First-principles data

Q: What does r2SCAN+rVV10 give for Cd₃Se₂S in Cc, No. 9?
A: The volume of the unit cell is 653.0 Å³ and the number of formula units Z is 4.

Q: What does r²SCAN give for AgGaSeTe in P4/mmm, No. 123?
A: The volume of the unit cell is 90.89 Å³ and the number of formula units Z is 1.

Q: What does GGA-PBEsol give for RbMgAgTe₂ in I4̄m2, No. 119?
A: The unit-cell volume is 307.0 Å³, the number of atoms in the cell is 10 and the volume per atom is 30.70 Å³.

Q: What does PET-OMAD-S (machine-learned potential) give for Mo₃GeSi₅ in Cm, No. 8?
A: The volume of the conventional unit cell is 243.5 Å³ and the number of atoms in the cell is 18.